Computed values

When Pd3Te2 [R32] is calculated with r2SCAN meta-GGA (remark: metallic, and in good metals electrons carry most of the heat), the electronic contribution to the thermal conductivity at 300 K (Wiedemann–Franz law) is 40 W/(m·K), the bulk modulus divided by modulus of rigidity is 2.62, the vl is 3.84 km s⁻¹, the transverse wave speed cT is 1.93 km s⁻¹, the average elastic wave velocity vm is 2.16 km s⁻¹, the θD is 232 K and the glass limit of κ_lat is 0.55 W/(m·K).

When L10 PtFe (temperature: 300 K) is calculated with r2SCAN meta-GGA (remark: metallic, and in good metals electrons carry most of the heat; the lattice part leaves out scattering by electrons, so may be too high), the carrier thermal conductivity LσT at 300 K calculated with PBEsol is 190 W/(m·K), the κL is 8.6 W/(m·K), the isotopically pure lattice thermal conductivity is 8.6 W/(m·K), the κL at 100 nm grain size is 6.1 W/(m·K), the lattice thermal diffusivity αL is 3.0 mm²/s, the ρc_v is 2.83 MJ/(m³ K) and the heat-capacity-weighted anharmonic phonon linewidth as a percentage of frequency is 2.8.

When SrRhGa4 [Pmma] is calculated with r2SCAN meta-GGA (remark: metallic, and in good metals electrons carry most of the heat), the electronic contribution to the thermal conductivity at 300 K (Wiedemann–Franz law) is 22 W/(m·K), the bulk modulus divided by modulus of rigidity is 1.81, the vl is 4.18 km s⁻¹, the transverse wave speed cT is 2.35 km s⁻¹, the average elastic wave velocity vm is 2.62 km s⁻¹, the θD is 290 K and the glass limit of κ_lat is 0.69 W/(m·K).

When ZnV4C2P [P-6m2] is calculated with r2SCAN meta-GGA (remark: metallic, and in good metals electrons carry most of the heat), the electronic contribution to the thermal conductivity at 300 K (Wiedemann–Franz law) is 22 W/(m·K), the bulk modulus divided by modulus of rigidity is 1.42, the vl is 7.92 km s⁻¹, the transverse wave speed cT is 4.77 km s⁻¹, the average elastic wave velocity vm is 5.28 km s⁻¹, the θD is 697 K and the glass limit of κ_lat is 1.9 W/(m·K).

We ran r2SCAN meta-GGA on ZrAgZnSn [Pmmm] (remark: metallic, and in good metals electrons carry most of the heat) and found that its electronic contribution to the thermal conductivity at 300 K (Wiedemann–Franz law) is 46 W/(m·K), its bulk modulus divided by modulus of rigidity is 1.93, its vl is 4.60 km s⁻¹, its transverse wave speed cT is 2.55 km s⁻¹, its average elastic wave velocity vm is 2.84 km s⁻¹, its θD is 316 K and its glass limit of κ_lat is 0.76 W/(m·K).

We ran r2SCAN meta-GGA on Pd7Sr3B2 [R-3m] (remark: metallic, and in good metals electrons carry most of the heat) and found that its electronic contribution to the thermal conductivity at 300 K (Wiedemann–Franz law) is 33 W/(m·K), its bulk modulus divided by modulus of rigidity is 2.32, its vl is 4.39 km s⁻¹, its transverse wave speed cT is 2.30 km s⁻¹, its average elastic wave velocity vm is 2.57 km s⁻¹, its θD is 294 K and its glass limit of κ_lat is 0.74 W/(m·K).

When Cu2MgLa2 [P4/mbm] is calculated with r2SCAN meta-GGA (remark: metallic, and in good metals electrons carry most of the heat), the electronic contribution to the thermal conductivity at 300 K (Wiedemann–Franz law) is 9.2 W/(m·K), the bulk modulus divided by modulus of rigidity is 3.23, the vl is 3.56 km s⁻¹, the transverse wave speed cT is 1.67 km s⁻¹, the average elastic wave velocity vm is 1.87 km s⁻¹, the θD is 192 K and the glass limit of κ_lat is 0.45 W/(m·K).